With PBEsol, we obtain for B3AsO6 (P212121) a net moment of 0.00 μB/formula unit.

Calculations on hexagonal KNbO₂ (No. 194) with r²SCAN yield a net magnetic moment of 0.00 μB/formula unit.

With r²SCAN, we obtain for NiAs-type MgS (P63/mmc) a total spin moment of 0.00 μB/formula unit.

With BLYP, we obtain for orthorhombic RuCo (No. 51) (remark: other calculations of this phase find no net moment) a net moment m per formula unit of 0.75 Bohr magnetons.

Calculations on Tl2HgSnS4 (I-42m) with r²SCAN yield a magnetic moment of 0.00 μB/formula unit.

Calculations on rhombohedral Sr₂Pr₂As₃Br (No. 166) with r²SCAN+rVV10 (remark: 4f moments left out) yield a net moment per formula unit of 0.00 μB.

Calculations on CaAg2F8 (I422) with r²SCAN yield a total spin moment of 0.00 μB per formula unit.

Calculations on orthorhombic Y₆Fe₂Sn (No. 71) with r²SCAN yield a net magnetisation of 1.82 μB per formula unit.